{"compound": "B5H9", "space_group": "I4mm", "method": "MN15-L", "photon energy at which the absorption coefficient reaches 10 μm⁻¹ [eV]": 6.714, "reflectance R at λ = 589 nm [%]": 6.950, "refractive index at 589 nm": 1.716, "extinction coefficient at 589 nm": 0.000, "refractive index at 193 nm": 2.270, "extinction coefficient at 193 nm": 0.005}
{"compound": "Rb2LaYO4", "space_group": "P2/m", "method": "r²SCAN", "photon energy at which the absorption coefficient reaches 10 μm⁻¹ [eV]": 4.713, "reflectance R at λ = 589 nm [%]": 10.21, "refractive index at 589 nm": 1.939, "extinction coefficient at 589 nm": 0.000, "refractive index at 193 nm": 2.320, "extinction coefficient at 193 nm": 0.656}
{"compound": "CdSc2SnO6", "space_group": "R3", "system": "-1% uniaxial strain along [0001]", "method": "HSE", "photon energy at which the absorption coefficient reaches 10 μm⁻¹ [eV]": 5.305, "reflectance R at λ = 589 nm [%]": 11.23, "refractive index at 589 nm": 2.008, "extinction coefficient at 589 nm": 0.000, "refractive index at 193 nm": 2.599, "extinction coefficient at 193 nm": 0.507}
{"compound": "Hg4Se3S", "space_group": "Pm", "method": "r2SCAN+D3(BJ)", "photon energy at which the absorption coefficient reaches 10 μm⁻¹ [eV]": 2.555, "refractive index at 589 nm": 3.425, "extinction coefficient at 589 nm": 0.174, "refractive index at 193 nm": 1.154, "extinction coefficient at 193 nm": 1.960}
{"compound": "SnPt2S4Se2", "space_group": "P3m1", "method": "rev-vdW-DF2", "photon energy at which the absorption coefficient reaches 10 μm⁻¹ [eV]": 1.132, "reflectance R at λ = 589 nm [%]": 45.74, "refractive index at 589 nm": 3.882, "extinction coefficient at 589 nm": 2.188, "refractive index at 193 nm": 1.761, "extinction coefficient at 193 nm": 2.243}
{"compound": "8H-carborundum", "space_group": "#186", "method": "r²SCAN", "photon energy at which the absorption coefficient reaches 10 μm⁻¹ [eV]": 5.067, "reflectance R at λ = 589 nm [%]": 20.38, "refractive index at 589 nm": 2.646, "extinction coefficient at 589 nm": 0.000, "refractive index at 193 nm": 3.974, "extinction coefficient at 193 nm": 1.087, "measured": "SiC (phase not stated): refractive index = 2.65 (visible)"}
{"compound": "Zn2PbSrO2S2", "space_group": "#156", "system": "under uniaxial strain of +1.2% in the [11-20] direction", "method": "HSE", "photon energy at which the absorption coefficient reaches 10 μm⁻¹ [eV]": 4.018, "reflectance R at λ = 589 nm [%]": 17.06, "refractive index at 589 nm": 2.407, "extinction coefficient at 589 nm": 0.000, "refractive index at 193 nm": 2.337, "extinction coefficient at 193 nm": 1.495}
{"compound": "ordered Cd0.625Hg0.375S", "space_group": "#156", "system": "P3m1 ordered phase, 25% dissimilar pairs", "method": "TPSSh", "photon energy at which the absorption coefficient reaches 10 μm⁻¹ [eV]": 2.757, "reflectance R at λ = 589 nm [%]": 19.40, "refractive index at 589 nm": 2.523, "extinction coefficient at 589 nm": 0.332, "refractive index at 193 nm": 2.253, "extinction coefficient at 193 nm": 1.108}
{"compound": "AgNbWO6 (silver niobium tungsten oxide)", "space_group": "#113", "method": "HSE", "photon energy at which the absorption coefficient reaches 10 μm⁻¹ [eV]": 4.341, "reflectance R at λ = 589 nm [%]": 14.81, "refractive index at 589 nm": 2.251, "extinction coefficient at 589 nm": 0.000, "refractive index at 193 nm": 2.142, "extinction coefficient at 193 nm": 1.243}
{"compound": "SrPbSn2O6 (strontium lead tin oxide)", "space_group": "#121", "system": "(100) biaxial strain, ε = -1.5%", "method": "r2SCANh", "photon energy at which the absorption coefficient reaches 10 μm⁻¹ [eV]": 5.028, "reflectance R at λ = 589 nm [%]": 12.71, "refractive index at 589 nm": 2.108, "extinction coefficient at 589 nm": 0.000, "refractive index at 193 nm": 2.602, "extinction coefficient at 193 nm": 0.949}
{"compound": "Sr2SnO4", "space_group": "P42/ncm", "system": "-1% uniaxial strain along [001]", "method": "HSE", "photon energy at which the absorption coefficient reaches 10 μm⁻¹ [eV]": 5.668, "reflectance R at λ = 589 nm [%]": 8.678, "refractive index at 589 nm": 1.835, "extinction coefficient at 589 nm": 0.000, "refractive index at 193 nm": 2.172, "extinction coefficient at 193 nm": 0.233}
{"compound": "Na2TaVS4 (sodium tantalum vanadium sulfide)", "space_group": "#189", "method": "HSE", "photon energy at which the absorption coefficient reaches 10 μm⁻¹ [eV]": 1.868, "reflectance R at λ = 589 nm [%]": 38.29, "refractive index at 589 nm": 3.944, "refractive index at 193 nm": 2.294, "extinction coefficient at 193 nm": 1.698}